Calculations on Bi3InSe8Sn2 (C2/m) with r²SCAN+rVV10 shifted to the HSE06 gap yield a n (λ = 589 nm, E at 39° to c) of 4.63, a refractive index along the b axis at 589 nm of 5.24 and a principal refractive index at 589 nm (15° from a) of 5.13.

With r²SCAN+U+rVV10, we obtain for Tl2MnSnCl6 (R-3) an electron band mass of 0.77 m_e.